Computed values

monoclinic NaLa2TlS4 [P2/m] by PET-OMat-S (machine-learned potential) (remark: without LO-TO splitting) -> highest zone-center phonon 253 cm⁻¹